Q: What does PBEsol give for Ta2NbMo3 in R-3m?
A: The volume of the unit cell (hexagonal axes) is 306.3 Å³ and the number of atoms in the cell is 18.

Q: What does r2SCAN give for MgHg4S5 in I-4m2?
A: The volume of the unit cell is 506.3 Å³, the number of formula units Z is 2 and the volume per atom is 25.32 Å³.

Task: estimate the bond-order (force field) result for ZnTe in F-43m.
Answer: volume of the unit cell (8 atoms) 219.1 Å³ and volume per atom 27.39 Å³

Task: estimate the GFN1-xTB (tight binding) result for GeSi2 in Cm.
Answer: volume of the unit cell 545.8 Å³ and number of formula units Z 8

Q: What does PBEsol give for MnPt4Co2Ni2 in Immm?
A: The volume of the unit cell is 232.0 Å³, the number of atoms in the cell is 18 and the volume per atom is 12.89 Å³.

Task: estimate the r2SCAN result for ordered PbGe0.5Sn0.5 in Pmm2.
Answer: volume of the unit cell 282.1 Å³, number of atoms in the cell 8 and volume per atom 35.26 Å³

Task: estimate the mBEEF result for Zr2PdSi2 in Immm.
Answer: volume of the unit cell (10 atoms) 167.2 Å³

Task: estimate the PBEsol result for ZrO2 in Pnma.
Answer: volume of the unit cell 249.3 Å³ and number of formula units Z 4

Task: estimate the SCAN+rVV10 result for Mg4Pd3In in P4/mmm.
Answer: volume of the unit cell 132.2 Å³ and number of formula units Z 1

Task: estimate the PBEsol result for Nb5CrC3N3 in P3m1.
Answer: volume of the unit cell 125.8 Å³ and number of formula units Z 1

Task: estimate the r2SCAN result for Li4TeO5 in P-1.
Answer: volume of the unit cell (20 atoms) 182.2 Å³

Q: What does PBEsol give for Cu4AlGa in Pmmm?
A: The volume of the unit cell is 73.86 Å³, the number of formula units Z is 1 and the volume per atom is 12.31 Å³.

Q: What does r2SCAN+rVV10 give for CuHgO2 in Imma?
A: The volume of the unit cell is 227.8 Å³ and the number of atoms in the cell is 16.

Task: estimate the r2SCAN+rVV10 result for Pb12Bi2Se15 in R-3m.
Answer: volume of the unit cell (hexagonal axes) 2517 Å³, number of atoms in the cell 87 and volume per atom 28.93 Å³

Q: What does r2SCAN give for Co6Ga19 in C2/m?
A: The volume of the unit cell is 1443 Å³ and the number of formula units Z is 4.

Q: What does PBE give for SnSiO4 in P-42_1m?
A: The volume of the unit cell is 123.6 Å³, the number of formula units Z is 2 and the volume per atom is 10.30 Å³.